Crystal, Space group, Theory, Result
Tl3Bi(AsO4)2, P-3m1, r2SCAN, energy above hull 58 meV/atom; cohesive energy 3.88 eV/atom; density 7.50 g/cm³; formation energy with spin-orbit coupling -1.152 eV/atom
PuTl2SbTe4, "P2/m, #10", r²SCAN+rVV10, energy above hull 11 meV/atom; cohesive energy 3.28 eV/atom; density 7.70 g/cm³